Simulation summary

| Compound | Symmetry | Functional | Result |
|---|---|---|---|
| R-Nb2O5 | - | GGA-PBEsol | unit cell volume 194.6 Å³; number of formula units Z 2 |
| Na2LiSiH7 | C2/m | r²SCAN | unit-cell volume (Z = 2) 216.5 Å³ |
| CaZn2Ge2 | I4/mmm | GGA-PBEsol | volume of the unit cell 188.4 Å³; number of formula units Z 2 |
| Tl3InCl6 | P312 | HSEsol | unit cell volume (10 atoms) 345.2 Å³ |
| LiYSe2 | P-3m1 | HSE | unit-cell volume 92.73 Å³; number of formula units Z 1; volume per atom 23.18 Å³ |
| CsLiCuAgBr4 | C2 | PET-OMAD-S (machine-learned potential) | unit-cell volume 495.2 Å³; number of formula units Z 2; volume per atom 30.95 Å³ |
| SiGe5N8 | Pm | GGA-PBE | volume of the conventional unit cell 172.6 Å³; number of formula units Z 1 |
| Zr2CrIr | Cmmm | r²SCAN | cell volume V (8 atoms) 140.9 Å³; volume per atom 17.61 Å³ |